{"formula": "TlInCuCl2Br2", "sg": "No. 63", "xc": "PBEsol+DMFT", "Sommerfeld constant [mJ/(mol K²)]": 7.245}
{"formula": "CoS", "sg": "P63/mmc", "case": "on the lattice of TaS", "xc": "PBEsol+DMFT", "Sommerfeld constant [mJ/(mol K²)]": 23.52}
{"formula": "ZrMoNi2Ge4", "sg": "P4mm", "xc": "PBEsol+DMFT", "Sommerfeld constant [mJ/(mol K²)]": 17.496}
{"formula": "W2Co3Al", "sg": "No. 65", "xc": "PBEsol+DMFT", "Sommerfeld constant [mJ/(mol K²)]": 13.356}